compound, symmetry, functional, result
hexagonal HfZrAsP, No. 186, PBEsol, volume of the conventional unit cell 148.5 Å³; number of formula units Z 2
triclinic LaY5Sc2O12, No. 1, PET-MAD-S 1.6+D3(BJ) (machine-learned potential), unit cell volume 286.9 Å³; number of atoms in the cell 20
In3Sn4, I4/mmm, r2SCAN, volume of the unit cell (Z = 2) 378.7 Å³
monoclinic Sr2MgCd3Sb2Bi2, No. 8, r2SCAN, unit cell volume 630.8 Å³; number of formula units Z 2; volume per atom 31.54 Å³
monoclinic Hg3In3As2PSe3, No. 8, PBEsol, cell volume (Z = 2) 670.8 Å³; volume per atom 27.95 Å³
orthorhombic Y2CuTe, No. 63, PBEsol, unit cell volume 391.7 Å³; number of atoms in the cell 16; volume per atom 24.48 Å³
monoclinic MgTiP2O8, No. 12, r2SCAN, volume of the unit cell (24 atoms) 262.4 Å³
beta-calcium metasilicate, No. 2, HSE06, volume of the unit cell (30 atoms) 399.9 Å³
monoclinic Ca4Se2BrCl3, No. 8, PBEsol, unit cell volume 559.4 Å³; number of formula units Z 2
tetragonal Sr2Ca3Pd2Pb, No. 121, r2SCAN, cell volume V (32 atoms) 980.5 Å³; volume per atom 30.64 Å³
orthorhombic Li3Ba4Co2P6, No. 63, PBE, unit cell volume (Z = 4) 1428 Å³
rhombohedral ScCuH2F2, No. 160, vdW-DF-cx, cell volume V (hexagonal axes) 210.8 Å³; number of formula units Z 3